Crystal; Symmetry; System; Functional; Remark; Result
Li as an interstitial at the interface of Si on Si0.75Ge0.25(001); -; 0.83×10¹⁴ per cm²; r2SCAN; the alloy is an ordered stand-in; "ΔE_seg (Si0.75Ge0.25 bulk → interface) 0.00 eV; segregation energy from bulk Si -0.03 eV"
ordered Na0.375Li0.625Cl; R-3m; -; r2SCAN shifted to the HSE06 gap; -; "refractive index in the long-wavelength limit 1.66; high-frequency dielectric constant 2.75; n at 589 nm 1.68; long-wavelength birefringence 0.001; birefringence Δn at 589 nm 0.001; ν_d 51"
KLi2LaP2; P-3m1; -; PET-OMat-S+D3(BJ) (machine-learned potential); -; lowest zone-center optical phonon frequency (negative if imaginary) 93.68 cm^-1
BaSr2Sb2; P-3m1; holes; r2SCAN with spin–orbit coupling; The undoped crystal's own electrons and holes change the coefficient by 10 μV/K or more up to 10¹⁸ per cm³ at 900 K, and the second set's often at heavier doping and lower temperature too. Those values hang on the gap, and on giving electrons and holes the same relaxation time. r2SCAN usually makes a gap too narrow. HSE06 gives these bands a gap of 1.58 eV; "thermopower S with 1e+18 carriers/cm³ at 300 K 521 μV K⁻¹; thermopower S with 1e+19 carriers/cm³ at 300 K 325 μV K⁻¹; thermopower S with 1e+20 carriers/cm³ at 300 K 154 μV K⁻¹; thermopower S with 1e+21 carriers/cm³ at 300 K 83 μV K⁻¹"
ZrAuZnSn; Pmmm; -; r2SCAN; -; "electric field gradient V_zz at Zr 2.00 ×10²¹ V/m²; (V_xx − V_yy)/V_zz at the Zr site 0.65; magnitude of the Zr quadrupole coupling constant 8.53 MHz; highest Zr NQR frequency 2.39 MHz; electric field gradient V_zz at Zn 3.89 ×10²¹ V/m²; (V_xx − V_yy)/V_zz at the Zn site 0.51"
Ca4AuSb3; C2/c; -; r2SCAN+rVV10; -; enthalpy of formation -1.04 eV/atom
C20H16N2O; P-1; -; r2SCAN+rVV10; -; enthalpy of formation -0.06 eV/atom
MgLa3N; Pmmm; -; HSE06; -; enthalpy of formation -0.60 eV/atom